We ran DFT-r2SCAN on Ba<sub>2</sub>MgCuZn<sub>2</sub> in No. 72 and found that its Ba 5p orbital occupancy per atom is 6.0, its centroid of the occupied Ba 5p PDOS (E<sub>F</sub> = 0) is -14.19 eV, its Cu 3d orbital occupancy per atom is 9.8, its centroid of the occupied Cu 3d PDOS (E<sub>F</sub> = 0) is -2.87 eV, its Zn 3d orbital occupancy per atom is 10 and its centroid of the occupied Zn 3d PDOS (E<sub>F</sub> = 0) is -7.23 eV.

We ran DFT-HSE06 on La on Ba's site in BaAu2SnS4 in C2221 and found that its trap level E<sub>t</sub> − E<sub>v</sub> (+/-) is 1.26 eV and its trap depth E<sub>c</sub> − E<sub>t</sub> (+/-) is 0.22 eV.

We ran r²SCAN+U+rVV10 on a (11-1)-oriented surface of Mn(H<sub>2</sub>PO<sub>4</sub>)<sub>2</sub>·2H<sub>2</sub>O in No. 14 (H termination above half a plane of O, O, H, P, H, H<sub>2</sub>O, O, half a plane of O, H, H, O, O and O) and found that its μ<sub>loc</sub> (topmost Mn atoms) is 4.21 μB.

When Y<sub>4</sub>SiPS<sub>2</sub> in No. 10 is calculated with DFT-r2SCAN, the ΔH<sub>f</sub> is -1.88 eV atom⁻¹.

We ran DFT-r2SCAN on Mg<sub>14</sub>ZnSb in No. 38 and found that its Zn 3d orbital occupancy per atom is 10, its centroid of the occupied Zn 3d PDOS (E<sub>F</sub> = 0) is -7.41 eV, its Sb 5s orbital occupancy per atom is 1.9, its centroid of the occupied Sb 5s PDOS (E<sub>F</sub> = 0) is -9.77 eV, its Sb 5p orbital occupancy per atom is 4.7 and its centroid of the occupied Sb 5p PDOS (E<sub>F</sub> = 0) is -3.44 eV.

When Sc2TeO6 in P42/mnm is calculated with DFT-r2SCAN, the C11 is 251 GPa, the C12 is 161 GPa, the C13 is 125 GPa, the C33 is 397 GPa, the C44 is 91.5 GPa and the C66 is 187 GPa.

When hole transport in roquesite (CuInS<sub>2</sub>) is calculated with HSE06 + spin-orbit coupling, the Seebeck coefficient (1e+18 cm⁻³ doping, 300 K) is 599 μV K⁻¹, the Seebeck coefficient (1e+19 cm⁻³ doping, 300 K) is 401 μV K⁻¹, the Seebeck coefficient (1e+20 cm⁻³ doping, 300 K) is 211 μV K⁻¹ and the Seebeck coefficient (1e+21 cm⁻³ doping, 300 K) is 66 μV K⁻¹.

We ran DFT-r2SCAN on Co<sub>5</sub>Ir in No. 12 and found that its volume is 11.6 A^3/atom.

We ran DFT-r2SCAN on Ba2Zn3Al4Si in P-4m2 and found that its unscreened Drude plasma frequency ħω_p is 3.70 eV, its minimum unscreened plasma energy over polarizations is 2.47 eV, its energy of the lowest plasmon mode is 11.71 eV, its α<sub>s</sub> (opaque sample) is 40 %, its luminous transmittance of a 10 nm thick film is 20 % and its hyperbolic spectral bandwidth Δ(ħω) is 0.00 eV.

We ran rVV10 on Sc<sub>2</sub>Cl<sub>2</sub>IBr<sub>3</sub> in No. 1 and found that its volume is 31.0 A^3/atom.

When a (110)-oriented surface of ScNiCu in No. 107 (9.0 Å film) is calculated with DFT-r2SCAN, the workfunction is 3.72 eV.

When FrRbCu<sub>2</sub>Te<sub>2</sub> in No. 8 is calculated with r²SCAN + spin-orbit coupling, the valence-band spin splitting is 0.00 meV, the energy separation of the spin-split conduction bands is 1 meV and the linear spin-splitting coefficient of the conduction band is 0.17 eV Å.

When ZrSe2S in P21/m (at 300 K) is calculated with r²SCAN+rVV10, the lattice thermal conductivity κ<sub>L</sub> is 7.1 W m⁻¹ K⁻¹, the κ<sub>lat</sub> without phonon-isotope scattering is 7.3 W m⁻¹ K⁻¹, the lattice thermal conductivity including grain-boundary scattering (100 nm grains) is 4.1 W m⁻¹ K⁻¹, the thermal diffusivity α (lattice only) is 4.2 mm²/s, the volumetric heat capacity at constant volume is 1.67 MJ/(m³ K) and the C<sub>v</sub>-weighted anharmonic phonon linewidth as % of frequency is 1.2.

We ran DFT-r2SCAN on Zr2CoIrAs2 in Pm and found that its E<sub>hull</sub> is 25 meV/atom, its energy of cohesion is 5.78 eV atom⁻¹, its ρ is 9.10 g/cc and its formation energy per atom including spin-orbit coupling is -0.946 eV atom⁻¹.

We ran r²SCAN+rVV10 on C<sub>20</sub>H<sub>28</sub>Na<sub>2</sub>O<sub>26</sub>Zn in No. 12 and found that its m<sub>e</sub>* is 6.20 m₀.

We ran HSE06 + spin-orbit coupling on PbS in No. 63 and found that its undoped Seebeck coefficient at 900 K is -32 μV K⁻¹.